Simulation summary

We ran DFT (PBE) on Hg3S2Te [P3m1] and found that its unit cell volume is 180.2 Å³ and its number of formula units Z is 1.
We ran r2SCAN meta-GGA on Sr2Pt3ZnGe4 [P-4m2] and found that its unit cell volume (Z = 1) is 197.5 Å³.
We ran r2SCAN+rVV10 on Ti2MoAs5 [C2/m] and found that its unit cell volume (Z = 4) is 564.5 Å³.
When θ-CuAl2 is calculated with DFT (PBE), the unit cell volume is 178.9 Å³ and the number of atoms in the cell is 12.
When zinc-blende InSb is calculated with DFT-LDA, the unit cell volume is 265.4 Å³, the number of atoms in the cell is 8 and the volume per atom is 33.18 Å³.
When YbAgRuSi2 [F222] is calculated with PET-OMat-S (machine-learned potential), the unit cell volume is 339.4 Å³, the number of atoms in the cell is 20 and the volume per atom is 16.97 Å³.
When Ba6MgZnO8 [R32] is calculated with r2SCAN+D4, the unit cell volume (hexagonal axes) is 893.3 Å³ and the number of formula units Z is 3.
We ran r2SCAN meta-GGA on CrN [P-6m2] and found that its unit cell volume (2 atoms) is 16.96 Å³.
We ran BEEF-vdW on SrIr5 [P6/mmm] and found that its unit cell volume is 110.4 Å³ and its number of formula units Z is 1.
We ran PET-OMAD-S (machine-learned potential) on Sc6IrRuPt4 [C2/m] and found that its unit cell volume is 403.5 Å³ and its number of atoms in the cell is 24.
We ran PET-MAD-S 1.6 (machine-learned potential) on MgCdS2 [P3m1] and found that its unit cell volume is 96.03 Å³ and its number of formula units Z is 1.
We ran r2SCAN+rVV10 on Mg2ZnP2 [P-3m1] and found that its unit cell volume (Z = 2) is 181.2 Å³ and its volume per atom is 18.12 Å³.